DFT results

Task: estimate the PBEsol result for MoRh3Al2 (P4/mmm, tetragonal) (remark: without LO-TO splitting).
Answer: ω_max(Γ) 387 cm-1

Task: estimate the r2SCAN result for Pb5Se4Te (R-3m) (remark: without LO-TO splitting).
Answer: ω_max(Γ) 147 cm-1

Task: estimate the PBEsol result for Mg3CdTe4 (P-43m) (at 2 GPa) (remark: without LO-TO splitting).
Answer: ω_max(Γ) 283 cm-1

Q: What does PBEsol give for ScNbO4 (scandium niobate) (C2/m, monoclinic) (remark: without LO-TO splitting)?
A: The ω_max(Γ) is 850 cm-1.